Calculated properties

HfSeS on MoSSe / r2SCAN+rVV10 / binding energy between the layers 15.56 meV/Å^2 / interlayer separation 3.47 Å / interface dipole (ID) 0.035 eV
NbTaSc6O2 [Fm-3m] / DFT-r2SCAN / V/N 17.3 Å3/atom